{"compound": "CsPH", "space_group": "P1", "method": "SevenNet-0 (machine-learned potential)", "remark": "doubtful: it relaxed to a cell whose proportions differ from the given one's by over 8%; without LO-TO splitting", "ω_max(Γ) [1/cm]": 2357}
{"compound": "CaMgIn", "space_group": "#129", "method": "BEEF-vdW", "remark": "without LO-TO splitting", "ω_max(Γ) [1/cm]": 229}